AlAgGe₂O₆ in C2/c, native germanium interstitial, assuming phase equilibrium with the bulk decomposition products
functional: r2SCAN with HSE06 band edges
remark: further charges may be stable
formation energy in the +1 charge state with the Fermi level at the valence band maximum: 4.95 eV
formation energy in the 0 charge state with the Fermi level at the valence band maximum: 7.53 eV

Ag2CdSiTe2Se2 in C2, Al on Si's site, in the growth that favours it most
functional: r2SCAN+rVV10 with HSE06 band edges
formation energy in the 0 charge state with the Fermi level at the valence band maximum: 0.84 eV
formation energy in the -1 charge state with the Fermi level at the valence band maximum: 0.94 eV

ordered MgTe₀.₂₅Se₀.₇₅ in R3m, interstitial hydrogen, in the growth limit that most favours this defect
functional: r2SCAN+rVV10 with HSE06 band edges
remark: further charges may be stable
formation energy in the +1 charge state with the Fermi level at the valence band maximum: 1.03 eV
formation energy in the -1 charge state with the Fermi level at the valence band maximum: 2.84 eV

TiSnO4 in I41md, Ti on Sn's site, in the growth that favours it most
functional: r2SCAN with HSE06 band edges
remark: further charges may be stable
formation energy in the 0 charge state with the Fermi level at the valence band maximum: -0.09 eV